Computed values

rhombohedral NaYAsBr in #160 | PET-OMat-S (machine-learned potential) | cell volume (hexagonal axes, Z = 3): 336.7 Å³
ScBi2SbSe6 in R3m | DFT-LDA | cell volume (hexagonal axes, 30 atoms): 773.6 Å³ | volume per atom: 25.79 Å³
Ta2Ru3In in P4/mmm | PET-MAD-S 1.6 (machine-learned potential) | cell volume (6 atoms): 97.45 Å³
TiVO3 in P21/m | r2SCAN meta-GGA | cell volume (10 atoms): 102.0 Å³
trigonal Ga₃AlN₄ in #156 | RPBE | cell volume (8 atoms): 94.25 Å³ | volume per atom: 11.78 Å³
orthorhombic Ca₃AgSi₃ in #44 | r2SCAN meta-GGA | cell volume (14 atoms): 329.0 Å³
rhombohedral Zr₅In₂C₃ in #166 | r2SCAN meta-GGA | cell volume (hexagonal axes, 30 atoms): 520.2 Å³
orthorhombic Ra₂NpN₃ in #67 | r2SCAN meta-GGA | cell volume (Z = 4): 537.1 Å³
monoclinic Mg₂CdHgZn₂Te₆ in #3 | AM05 | cell volume (Z = 1): 342.9 Å³
orthorhombic SiSn in #44 | GFN1-xTB (tight binding) | cell volume: 544.7 Å³ | number of formula units Z: 10
trigonal GeSc₄STe₆ in #164 | DFT-LDA | cell volume: 311.0 Å³ | number of formula units Z: 1
tetragonal As₂O₂Te in #139 | HSE12 | cell volume (10 atoms): 154.3 Å³
tetragonal ThMnH₃ in #123 | r2SCAN meta-GGA | cell volume (5 atoms): 52.30 Å³ | volume per atom: 10.46 Å³
Fr2In(IO3)6 in R-3 | r2SCAN meta-GGA | cell volume (hexagonal axes, 81 atoms): 1471 Å³
tetragonal Zr₃C₂N in #139 | DFT-LDA | cell volume (Z = 2): 147.2 Å³ | volume per atom: 12.26 Å³
hexagonal SrLiSi in #194 | HSE06 hybrid DFT | cell volume: 148.2 Å³ | number of atoms in the cell: 6
trigonal TlLu(CO₃)₂ in #150 | PBE0 | cell volume: 420.3 Å³ | number of atoms in the cell: 30 | volume per atom: 14.01 Å³
monoclinic Hf₅CrN₆ in #12 | SevenNet-0 (machine-learned potential) (remark: not the ground state) | cell volume: 272.3 Å³ | number of formula units Z: 2 | volume per atom: 11.34 Å³
monoclinic BaAl₂HfO₆ in #15 | r2SCAN meta-GGA | cell volume (40 atoms): 535.6 Å³
lanthanum hafnium oxide pyrochlore | DFT (PBE) | cell volume: 1261 Å³ | number of atoms in the cell: 88
tetragonal HfPt₂Ni in #139 | HISS | cell volume: 119.7 Å³ | number of formula units Z: 2
Zr4RuAlC2 in P-6m2 | r2SCAN meta-GGA | cell volume: 131.9 Å³ | number of atoms in the cell: 8
rhombohedral Li₃BaZn in #166 | r2SCAN meta-GGA | cell volume (hexagonal axes, 30 atoms): 811.8 Å³
rhombohedral LaCuO₃ | r2SCAN+SOC | cell volume (hexagonal axes, 30 atoms): 343.6 Å³
hexagonal Ti₄InC₃ in #194 | r2SCAN meta-GGA | cell volume: 201.1 Å³ | number of atoms in the cell: 16
chalcopyrite copper indium ditelluride | PET-OMat-S (machine-learned potential) | cell volume (16 atoms): 498.8 Å³
BaK2S2 in P-3m1 | PBE+D3(BJ) | cell volume: 162.5 Å³ | number of formula units Z: 1 | volume per atom: 32.50 Å³
NiAu3 in P4/mmm | DFT (PBEsol) | cell volume (Z = 1): 61.28 Å³
tetragonal Y₃Au₂Ag in #123 | HISS+SOC | cell volume (6 atoms): 141.0 Å³
tetragonal Al₂NP in #115 | r2SCAN meta-GGA | cell volume: 117.6 Å³ | number of atoms in the cell: 8
tetragonal Cs₂MgI₄ in #139 | PET-OMAD-S (machine-learned potential) | cell volume: 622.0 Å³ | number of atoms in the cell: 14
trigonal Ti₂MoVN₄ in #156 | DFT (PBEsol) | cell volume: 74.71 Å³ | number of formula units Z: 1 | volume per atom: 9.338 Å³